First-principles data

According to MACE-MPA-0+D3(BJ) (machine-learned potential), ordered Mg0.4Zn0.6Se0.4Te0.6 (R3m, no. 160) has an elastic stiffness c44 of 14.93 GPa, a Poisson's ratio (Hill) of 0.340, a longitudinal sound speed in the polycrystalline material of 3.932 km s⁻¹, a transverse sound velocity vt of the polycrystalline aggregate of 1.936 km s⁻¹ and a Debye temperature from elastic constants of 213.7 K.
At the HSE level, V_O in Lu3Al5O12 garnet (remark: further charges may be stable) shows a charge-state transition level (2+/+) referenced to the VBM of 3.50 eV, a charge-state transition level (2+/+) under the CBM of 3.14 eV, a charge-state transition level (+/0) referenced to the VBM of 3.82 eV and a charge-state transition level (+/0) under the CBM of 2.81 eV.
At the OFR2 level, Re substituting for Ta in D022 TaAl3 (I4/mmm) (1 in 9) shows a DOS near EF (about ±0.4 eV) of 0.244 states/eV per atom.
At the r²SCAN level, the O 1s core level of Zr3O (R-3c, no. 167) (reference: IrO2, in space group 136) shows a binding energy with respect to EF of 531.72 eV, a core-level shift (CLS) of 1.72 eV, an initial-state contribution to the core-level shift of 1.15 eV and a BE shift due to core-hole screening of 0.58 eV.